{"compound": "Sn2Sb2Te4S", "space_group": "P-3m1", "method": "the study of doping limits (r2SCAN+rVV10, against HSE06's band edges)", "E_C − E_F at the n-type doping limit [eV]": 0.42, "p-type pinning energy relative to the VBM [eV]": -0.34, "lower of the n-type and p-type doping limits [eV]": -0.34}
{"compound": "Mo₂S₄SnTe₂", "space_group": "P3m1, No. 156", "method": "r2SCAN+D3(BJ)", "volumetric mass density [g/cm³]": 5.718, "average nearest-neighbor distance ⟨d_NN⟩ [Å]": 2.575, "cell parameter a [Å]": 3.422, "lattice constant c [Å]": 19.87, "average nearest-neighbor distance at the 6-coordinate Sn site [Å]": 2.555}
{"compound": "Ir2Cu", "space_group": "P-3m1", "method": "r2SCAN", "optical dielectric constant (real part, 633 nm)": -19, "imaginary part of the dielectric constant at a wavelength of 633 nm": 25}
{"compound": "Sr2Mn(PO4)(P2O7)", "space_group": "P21/c", "system": "neutral Mn vacancy, Mn-rich", "method": "r2SCAN+U", "energy of formation [eV]": 8.54}